Calculated properties

With r²SCAN shifted to the HSE06 gap, we obtain for half-Heusler YNiBi (#216) a refractive index at long wavelengths of 4.20, an electronic permittivity of 17.6, a refractive index at 589 nm of 4.81, an onset of direct absorption at 1 per μm of 1.19 eV, a calculated onset above band gap of 0.88 eV and an onset of direct absorption at 10 per μm of 1.39 eV.
Calculations on orthorhombic gallium iron oxide (#33) with r²SCAN+U shifted to the HSE06 gap yield a refractive index at long wavelengths of 2.08, an electronic permittivity of 4.32, a refractive index at 589 nm of 2.15, a birefringence at long wavelengths of 0.050, a birefringence at 589 nm of 0.056 and a Abbe number of 19.
Calculations on Li2BaHfCl8 (C2/m) with r²SCAN+rVV10 shifted to the HSE06 gap yield a refractive index at long wavelengths of 1.75, an electronic permittivity of 3.07, a refractive index at 589 nm of 1.78, a birefringence at long wavelengths of 0.049, a birefringence at 589 nm of 0.055 and a Abbe number of 34.
Calculations on Nd2CoMnO6 (#14) with r²SCAN+U shifted to the HSE06 gap yield a refractive index at long wavelengths of 2.40, an electronic permittivity of 5.74, a refractive index at 589 nm of 2.60, a birefringence at long wavelengths of 0.027, a birefringence at 589 nm of 0.036 and an onset of direct absorption at 1 per μm of 3.00 eV.
Calculations on Lu7YO12 (#24) with r²SCAN shifted to the HSE06 gap yield a refractive index at long wavelengths of 1.92, an electronic permittivity of 3.70, a refractive index at 589 nm of 1.95, a birefringence at long wavelengths of 0.001, a birefringence at 589 nm of 0.002 and a Abbe number of 48.
Calculations on Pt3V2Se8 (Pbam) with r²SCAN shifted to the HSE06 gap yield a refractive index at long wavelengths of 4.01, an electronic permittivity of 16.1, a refractive index at 589 nm of 4.18, a birefringence at long wavelengths of 0.041, a birefringence at 589 nm of 0.840 and an onset of direct absorption at 1 per μm of 0.91 eV.
With r²SCAN+rVV10 shifted to the HSE06 gap, we obtain for C13H11N3O2Os (P-1) a refractive index at long wavelengths of 1.96, an electronic permittivity of 3.84, a refractive index at 589 nm of 2.05, a birefringence at long wavelengths of 0.423, a birefringence at 589 nm of 0.514 and a Abbe number of 12.
With r²SCAN+rVV10 shifted to the HSE06 gap, we obtain for Cs3B3Se10 (#2) a refractive index at long wavelengths of 2.24, an electronic permittivity of 5.03, a refractive index at 589 nm of 2.38, a birefringence at long wavelengths of 0.401, a birefringence at 589 nm of 0.518 and a Abbe number of 11.
Calculations on Sr2(O2)F2 (#12) with r²SCAN shifted to the HSE06 gap yield a refractive index at long wavelengths of 1.57, an electronic permittivity of 2.48, a refractive index at 589 nm of 1.59, a birefringence at long wavelengths of 0.094, a birefringence at 589 nm of 0.097 and a Abbe number of 75.
Calculations on RbBiSeS (#160) with r²SCAN shifted to the HSE06 gap+SOC yield a refractive index at long wavelengths of 2.97, an electronic permittivity of 8.83, a refractive index at 589 nm of 3.85, a birefringence at long wavelengths of 0.317, a birefringence at 589 nm of 0.924 and an onset of direct absorption at 1 per μm of 1.74 eV.
With r²SCAN+U shifted to the HSE06 gap, we obtain for K2Mo(BO3)2 (#2) a refractive index at long wavelengths of 1.87, an electronic permittivity of 3.51, a refractive index at 589 nm of 1.90, a birefringence at long wavelengths of 0.218, a birefringence at 589 nm of 0.256 and an onset of direct absorption at 1 per μm of 1.92 eV.
With r²SCAN shifted to the HSE06 gap, we obtain for CaCeNb2O8 (I-4) a refractive index at long wavelengths of 2.21, an electronic permittivity of 4.89, a refractive index at 589 nm of 2.31, a birefringence at long wavelengths of 0.075, a birefringence at 589 nm of 0.084 and a Abbe number of 14.
With r²SCAN shifted to the HSE06 gap, we obtain for BaCu3Ti4O12 (#204) a refractive index at long wavelengths of 2.38, an electronic permittivity of 5.66, a refractive index at 589 nm of 2.49, a Abbe number of 16, an onset of direct absorption at 1 per μm of 3.53 eV and a calculated onset above band gap of 0.29 eV.
Calculations on Na3LiTi2Se6 (#12) with r²SCAN shifted to the HSE06 gap yield a refractive index at long wavelengths of 2.99, an electronic permittivity of 8.93, a refractive index at 589 nm of 2.82, a birefringence at long wavelengths of 0.474, a birefringence at 589 nm of 0.687 and an onset of direct absorption at 1 per μm of 1.68 eV.
With r²SCAN shifted to the HSE06 gap+SOC, we obtain for Bi2CuSbO6 (#14) a refractive index at long wavelengths of 2.41, an electronic permittivity of 5.80, a refractive index at 589 nm of 2.58, a birefringence at long wavelengths of 0.107, a birefringence at 589 nm of 0.185 and an onset of direct absorption at 1 per μm of 2.60 eV.
Calculations on CsAg3S2 (#12) with r²SCAN shifted to the HSE06 gap yield a refractive index at long wavelengths of 2.51, an electronic permittivity of 6.30, a refractive index at 589 nm of 2.71, a birefringence at long wavelengths of 0.079, a birefringence at 589 nm of 0.144 and an onset of direct absorption at 1 per μm of 1.38 eV.
With r²SCAN shifted to the HSE06 gap, we obtain for mercury(I) tungstate (#15) a refractive index at long wavelengths of 2.37, an electronic permittivity of 5.64, a refractive index at 589 nm of 2.53, a birefringence at long wavelengths of 0.391, a birefringence at 589 nm of 0.521 and a Abbe number of 10.
With r²SCAN+rVV10 shifted to the HSE06 gap, we obtain for Cs2MnZrS4 (#70) a refractive index at long wavelengths of 1.98, an electronic permittivity of 3.92, a refractive index at 589 nm of 2.05, a birefringence at long wavelengths of 0.170, a birefringence at 589 nm of 0.201 and a Abbe number of 19.
Calculations on Cs3TcH8 (I-42m) with r²SCAN shifted to the HSE06 gap yield a refractive index at long wavelengths of 1.84, an electronic permittivity of 3.39, a refractive index at 589 nm of 1.89, a birefringence at long wavelengths of 0.021, a birefringence at 589 nm of 0.031 and a Abbe number of 23.
Calculations on Sn2Se3S (P-1) with r²SCAN+rVV10 shifted to the HSE06 gap yield a refractive index at long wavelengths of 2.85, an electronic permittivity of 8.14, a refractive index at 589 nm of 3.18, a birefringence at long wavelengths of 0.174, a birefringence at 589 nm of 0.200 and an onset of direct absorption at 1 per μm of 1.77 eV.
Calculations on SrCa2N2 (#164) with r²SCAN shifted to the HSE06 gap yield a refractive index at long wavelengths of 2.26, an electronic permittivity of 5.13, a refractive index at 589 nm of 2.41, a birefringence at long wavelengths of 0.054, a birefringence at 589 nm of 0.069 and a Abbe number of 10.
Calculations on LiScPtSi (#216) with r²SCAN shifted to the HSE06 gap yield a refractive index at long wavelengths of 3.84, an electronic permittivity of 14.8, a refractive index at 589 nm of 5.46, an onset of direct absorption at 1 per μm of 2.02 eV, a calculated onset above band gap of 0.46 eV and an onset of direct absorption at 10 per μm of 2.04 eV.
Calculations on Na4MnGe2Se6 (#5) with r²SCAN shifted to the HSE06 gap yield a refractive index at long wavelengths of 2.33, an electronic permittivity of 5.44, a refractive index at 589 nm of 2.49, a birefringence at long wavelengths of 0.139, a birefringence at 589 nm of 0.157 and an onset of direct absorption at 1 per μm of 2.88 eV.
Calculations on Na2BiAsSe4 (#10) with r²SCAN+rVV10 shifted to the HSE06 gap yield a refractive index at long wavelengths of 3.40, an electronic permittivity of 11.6, a refractive index at 589 nm of 4.41, a birefringence at long wavelengths of 0.436, a birefringence at 589 nm of 1.347 and an onset of direct absorption at 1 per μm of 1.80 eV.
Calculations on RbCdPuTe3 (#63) with r²SCAN+rVV10 shifted to the HSE06 gap yield a refractive index at long wavelengths of 2.46, an electronic permittivity of 6.03, a refractive index at 589 nm of 2.75, a birefringence at long wavelengths of 0.169, a birefringence at 589 nm of 0.378 and an onset of direct absorption at 1 per μm of 2.20 eV.
Calculations on CaCuF4 (I4/mcm) with r²SCAN shifted to the HSE06 gap yield a refractive index at long wavelengths of 1.48, an electronic permittivity of 2.20, a refractive index at 589 nm of 1.49, a birefringence at long wavelengths of 0.023, a birefringence at 589 nm of 0.026 and a Abbe number of 86.
Calculations on C4H4O2N2 (#2) with r²SCAN+rVV10 shifted to the HSE06 gap yield a refractive index at long wavelengths of 1.79, an electronic permittivity of 3.22, a refractive index at 589 nm of 1.85, a birefringence at long wavelengths of 0.564, a birefringence at 589 nm of 0.623 and a Abbe number of 18.
Calculations on La7BBr12 (R-3) with r²SCAN+rVV10 shifted to the HSE06 gap yield a refractive index at long wavelengths of 3.72, an electronic permittivity of 13.8, a refractive index at 589 nm of 1.96, a birefringence at long wavelengths of 1.638, a birefringence at 589 nm of 0.107 and an onset of direct absorption at 1 per μm of 0.44 eV.
With r²SCAN+rVV10 shifted to the HSE06 gap, we obtain for Sr3Pb3SnS8 (#166) a refractive index at long wavelengths of 2.50, an electronic permittivity of 6.24, a refractive index at 589 nm of 2.69, a birefringence at long wavelengths of 0.076, a birefringence at 589 nm of 0.095 and an onset of direct absorption at 1 per μm of 2.61 eV.
With r²SCAN+U shifted to the HSE06 gap, we obtain for GaCrSbO6 (#102) a refractive index at long wavelengths of 2.25, an electronic permittivity of 5.06, a refractive index at 589 nm of 2.46, a birefringence at long wavelengths of 0.058, a birefringence at 589 nm of 0.058 and an onset of direct absorption at 1 per μm of 2.35 eV.
With r²SCAN shifted to the HSE06 gap, we obtain for Sr3Ir2O9 (R-3c) a refractive index at long wavelengths of 2.48, an electronic permittivity of 6.16, a refractive index at 589 nm of 3.04, a birefringence at long wavelengths of 0.060, a birefringence at 589 nm of 0.374 and an onset of direct absorption at 1 per μm of 2.25 eV.
With r²SCAN shifted to the HSE06 gap, we obtain for K2TeF6 (P42/mnm) a refractive index at long wavelengths of 1.51, an electronic permittivity of 2.28, a refractive index at 589 nm of 1.53, a birefringence at long wavelengths of 0.014, a birefringence at 589 nm of 0.012 and a Abbe number of 30.